Computed values

With r2SCAN meta-GGA, we obtain for Th2NAsO (space group P3m1) (ε_biax = +1.5% in the (0001) plane) an energy relative to the unstrained structure of 6.438 meV atom⁻¹ and a mean in-plane stress σ∥ (positive = tensile) of 3.336 GPa.
Calculations on CdMoF6 (space group R-3) (ε_biax = -0.8% in the (0001) plane) with PET-OMat-S (machine-learned potential) (remark: doubtful: it relaxed to a cell whose proportions differ from the given one's by over 8%) yield an energy relative to the unstrained structure of 0.055 meV atom⁻¹ and a mean in-plane stress σ∥ (positive = tensile) of -0.053 GPa.
Calculations on MgZnO2 (space group P-3m1) (+1% uniaxial strain along [0001]) with r2SCAN meta-GGA yield an energy relative to the unstrained structure of 0.858 meV atom⁻¹ and a stress along the uniaxial loading direction (positive for tension) of 3.009 GPa.
Calculations on laitakarite (Bi4Se3) (space group R-3m) (-3% axial strain in the [1-100] direction) with HSE06+D3(BJ) yield an energy relative to the unstrained structure of 4.519 meV atom⁻¹ and a stress along the uniaxial loading direction (positive for tension) of -1.439 GPa.
Calculations on Al4SiC4 (space group P63mc) (+1% uniaxial strain along [1-100]) with GGA-PBEsol yield an energy relative to the unstrained structure of 1.095 meV atom⁻¹ and a stress along the uniaxial loading direction (positive for tension) of 3.120 GPa.
Calculations on Ag3CuSe2 (space group R32) (ε_biax = -1% in the (11-20) plane) with PET-OMAD-S (machine-learned potential) yield an energy relative to the unstrained structure of 1.216 meV atom⁻¹ and a mean in-plane stress σ∥ (positive = tensile) of -1.002 GPa.
Calculations on Ba2CN2Br2 (space group C2/m) (-1.5% biaxial strain in the (001) plane, other dimensions held) with r2SCAN meta-GGA yield an energy relative to the unstrained structure of 3.582 meV atom⁻¹ and a mean in-plane stress σ∥ (positive = tensile) of -1.474 GPa.
With PET-OMat-S (machine-learned potential), we obtain for WNi3 (space group P63/mmc) ((11-20) biaxial strain, ε∥ = +3.6%, ε⊥ = 0) an energy relative to the unstrained structure of 47.11 meV atom⁻¹ and a mean in-plane stress σ∥ (positive = tensile) of 16.20 GPa.
With r2SCAN+D3(BJ), we obtain for carbon disulphide (space group Pa-3) (ε_biax = +1.6% in the (001) plane) an energy relative to the unstrained structure of 0.258 meV atom⁻¹ and a mean in-plane stress σ∥ (positive = tensile) of 0.144 GPa.
With DFT-LDA, we obtain for ScNiAs (space group F-43m) (-0.5% biaxial strain in the (001) plane) an energy relative to the unstrained structure of 0.719 meV atom⁻¹ and a mean in-plane stress σ∥ (positive = tensile) of -1.357 GPa.
With SevenNet-l3i5 (machine-learned potential), we obtain for AgCuSnTe3 (space group P21/m) (+0.8% axial strain in the [100] direction) an energy relative to the unstrained structure of 0.208 meV atom⁻¹ and a stress along the uniaxial loading direction (positive for tension) of 0.309 GPa.
With MACE-MPA-0 (machine-learned potential), we obtain for UPSe (space group P4/nmm) (+2.4% axial strain in the [001] direction) an energy relative to the unstrained structure of 2.783 meV atom⁻¹ and a stress along the uniaxial loading direction (positive for tension) of 1.795 GPa.
Calculations on Na4MgSi2Se6 (space group C2) (-3% uniaxial strain along [100]) with r2SCAN meta-GGA yield an energy relative to the unstrained structure of 4.163 meV atom⁻¹ and a stress along the uniaxial loading direction (positive for tension) of -1.925 GPa.
With MACE-MPA-0 (machine-learned potential), we obtain for PbCdSTe (space group R3m) (ε_biax = +1.5% in the (0001) plane) an energy relative to the unstrained structure of 2.495 meV atom⁻¹ and a mean in-plane stress σ∥ (positive = tensile) of 0.949 GPa.
With TPSS, we obtain for Al4AsSb3 (space group P-4m2) (ε = +2% along [100], all other strain components zero) an energy relative to the unstrained structure of 3.453 meV atom⁻¹ and a stress along the uniaxial loading direction (positive for tension) of 1.976 GPa.
With GGA-PBEsol, we obtain for Be4CdTe5 (space group I-4m2) (-0.8% uniaxial strain along [001]) an energy relative to the unstrained structure of 0.312 meV atom⁻¹ and a stress along the uniaxial loading direction (positive for tension) of -0.512 GPa.